DFT (r2SCAN) predicts that Be2PtSe3 (P-4m2) has a volume of the unit cell (Z = 2) of 224.0 Å³ and a volume per atom of 18.67 Å³.
DFT (r2SCAN) gives Ta3Mo (Immm) a conventional cell volume (8 atoms) of 138.9 Å³.
DFT (PBEsol) gives Al5P2AsSb2 (Imm2) a conventional cell volume of 483.3 Å³ and a number of formula units Z of 2.
hybrid DFT (HSE06) predicts that NiNb (P21/m) has a volume of the unit cell (Z = 2) of 56.02 Å³ and a volume per atom of 14.00 Å³.
SevenNet-l3i5 (machine-learned potential) gives AlBN2 (Cm) a unit-cell volume of 73.46 Å³ and a number of formula units Z of 2.
r2SCAN+SOC gives Sc4PAsSb2 (P2/m) a unit cell volume of 178.8 Å³, a number of formula units Z of 1 and a volume per atom of 22.36 Å³.
GFN1-xTB (tight binding) gives WSSe (P3m1) a volume of the unit cell of 211.7 Å³, a number of formula units Z of 4 and a volume per atom of 17.64 Å³.
PBE+D3(BJ) predicts that GaAsS2Se2 (Pm) has a unit cell volume (6 atoms) of 124.0 Å³ and a volume per atom of 20.67 Å³.
hybrid DFT (HSE06) gives InGa3AsSb3 (Amm2) a unit cell volume of 460.5 Å³ and a number of formula units Z of 2.
GFN1-xTB (tight binding) predicts that ordered Ge0.5Si0.5C (R3m) has a volume of the unit cell (hexagonal axes) of 141.4 Å³, a number of atoms in the cell of 12 and a volume per atom of 11.78 Å³.
DFT-LDA gives TaSi3C2Ge2 (P3m1) a volume of the unit cell of 116.1 Å³ and a number of atoms in the cell of 8.
SCAN+rVV10 gives 1T-TaS2 a volume of the unit cell of 57.68 Å³ and a number of atoms in the cell of 3.
PET-OMat-S (machine-learned potential) gives Y4InS3 (I4/mmm) a volume of the conventional unit cell of 376.5 Å³ and a number of atoms in the cell of 16.
DFT (r2SCAN) gives BaAu10Bi (Pmmm) a conventional cell volume of 257.8 Å³ and a number of formula units Z of 1.
PET-OMat-S (machine-learned potential) gives YSc7N8 (P2/m) a conventional cell volume (16 atoms) of 191.0 Å³.
r2SCAN+rVV10 gives GaSn2Sb (I-42d) a volume of the unit cell of 509.4 Å³ and a number of formula units Z of 4.
SevenNet-0 (machine-learned potential) predicts that PbV3Ge4 (Amm2) (remark: doubtful: it relaxed to a cell whose proportions differ from the given one's by over 8%) has a volume of the unit cell of 273.3 Å³, a number of formula units Z of 2 and a volume per atom of 17.08 Å³.
SevenNet-l3i5 (machine-learned potential) gives Ni3Sn-type Ti3In a conventional cell volume of 145.3 Å³, a number of formula units Z of 2 and a volume per atom of 18.16 Å³.
r2SCAN+D4 gives BiScTe3 (R3m) a unit cell volume (hexagonal axes) of 488.1 Å³ and a number of atoms in the cell of 15.
r2SCAN+U+rVV10 gives Cu2PtF6 (C2/c) a unit cell volume (36 atoms) of 441.7 Å³.
DFT (PBE) predicts that ordered CdSe0.5Te0.5 (R3m) has a unit cell volume (hexagonal axes) of 401.1 Å³, a number of atoms in the cell of 12 and a volume per atom of 33.43 Å³.
DFT (r2SCAN) gives ThFe2Ge2 (I4/mmm) a unit cell volume (Z = 2) of 176.3 Å³.
DFT (PBE) predicts that LaOI (P4/nmm) has a unit-cell volume of 173.3 Å³ and a number of formula units Z of 2.
MACE-MPA-0 (machine-learned potential) predicts that Ta5Nb (P4/mmm) has a unit-cell volume (6 atoms) of 109.8 Å³.